Computed values

Calculations on Ge9Si (I-4m2) with GFN1-xTB (tight binding) yield a unit cell volume of 482.8 Å³ and a number of formula units Z of 2.

With PBEsol, we obtain for Mn2Fe4Al3In3 (I4/mmm, No. 139) a unit cell volume of 336.4 Å³ and a number of formula units Z of 2.

Calculations on Mn3FeN (P4/mmm, No. 123) with r²SCAN yield a unit cell volume of 59.55 Å³, a number of atoms in the cell of 5 and a volume per atom of 11.91 Å³.

Calculations on Fe4NiAl5 (P4/mmm) with EAM (force field) yield a unit cell volume (Z = 1) of 134.1 Å³ and a volume per atom of 13.41 Å³.

With PBEsol, we obtain for Ti6InBi (P-6m2) a unit cell volume of 142.0 Å³ and a number of formula units Z of 1.

With r²SCAN, we obtain for KPrO2 (R-3m) a unit cell volume (hexagonal axes) of 211.3 Å³, a number of formula units Z of 3 and a volume per atom of 17.61 Å³.

With r²SCAN, we obtain for Ca2Mg3ZnN4 (P-3m1, No. 164) a unit cell volume of 257.2 Å³ and a number of formula units Z of 2.

Calculations on Rb2NaInF6 (Fm-3m, No. 225) with r²SCAN yield a unit cell volume (40 atoms) of 649.2 Å³.